Computed values

With r²SCAN+rVV10, we obtain for Br6GeSn2 (P-3m1) a volume of the conventional unit cell of 290.2 Å³ and a number of atoms in the cell of 9.

Calculations on Cd7GaP16 (P1) with r²SCANh yield a volume of the conventional unit cell of 1104 Å³ and a number of atoms in the cell of 48.

With r²SCAN, we obtain for CdSe4Zn (P21/c) a volume of the conventional unit cell of 273.3 Å³ and a number of formula units Z of 2.

Calculations on AgLa2Si (Fm-3m) with MACE-MPA-0 (machine-learned potential) yield a volume of the conventional unit cell (Z = 4) of 421.1 Å³.

With r²SCAN, we obtain for chalcopyrite magnesium silicon nitride a volume of the conventional unit cell (Z = 4) of 168.6 Å³ and a volume per atom of 10.54 Å³.

Calculations on PtMoTe4 (C2/m) with rev-vdW-DF2 yield a volume of the conventional unit cell (Z = 2) of 308.7 Å³.

Calculations on HgBrCl (P21/m) with r²SCAN+rVV10 yield a volume of the conventional unit cell (Z = 2) of 178.6 Å³ and a volume per atom of 29.77 Å³.

With r²SCAN, we obtain for HfIn6 (Fm-3m) a volume of the conventional unit cell (28 atoms) of 700.4 Å³.